Simulation summary

crystal & symmetry & method & first-neighbor distance r(P–P) [Å] & minimum Pd–P interatomic distance [Å] & minimum Ca–P interatomic distance [Å] \\
\hline
CaPd2P2 & P4/mmm & DFT-r2SCAN & 2.20 & 2.49 & 3.10 \\